{"compound": "Ti6RhGa5", "space_group": "Immm, orthorhombic", "method": "DFT (r2SCAN)", "states at the Fermi level per eV per atom of its element (Ti 3d)": 0.94, "states at the Fermi level per eV per atom of its element (Rh 4d)": 0.61, "states at the Fermi level per eV per atom of its element (Ga 4s)": 0.024, "states at the Fermi level per eV per atom of its element (Ga 4p)": 0.16}